Simulation summary

formula; symmetry; case; functional; γel [mJ/(mol K²)]
cubic SnMoZr6; Pm-3, no. 200; -; PBEsol+DMFT; 28.584
NbTa7; P4/mmm; -; PBEsol+DMFT; 25.816
hexagonal Cu4Ti3SiGe; P-6, no. 174; -; PBEsol+DMFT; 13.140
orthorhombic Rh2SrB2; Fddd, no. 70; (010) facet, 9.3 Å film; PBEsol+DMFT; 5.685
AlRhFeHf; -; (110) slab, about 9 Å thick; PBEsol+DMFT; 11.028
trigonal MoNbTe4; P-3m1, no. 164; -; PBEsol+DMFT; 10.332
tetragonal Rh2YB2C; I4/mmm, no. 139; -; PBEsol+DMFT; 4.638
cubic PtCo4Ti; F-43m, no. 216; -; PBEsol+DMFT; 83.40
SnMnS3; P21/m; on the lattice of CoMnS3; PBEsol+DMFT; 11.660
monoclinic FeY2C2; C2/m, no. 12; -; PBEsol+DMFT; 22.430
Sc6MnAs2; -; (10-10) film, about 12 Å thick (on the ordered crystal's own axes), with La for the outermost Sc; PBEsol+DMFT; 22.176
Co4Cu3; I4/mmm; -3% uniaxial strain along [100]; PBEsol+DMFT; 85.89